DFT results

Calculations on intermetallic Hf3Pd2In3 (space group No. 189) with r2SCAN yield a unit-cell volume of 160.1 Å³ and a number of formula units Z of 1.
With PBEsol, we obtain for ZrAu3S4 (zirconium gold sulfide) (space group No. 215) a unit-cell volume (Z = 1) of 202.0 Å³.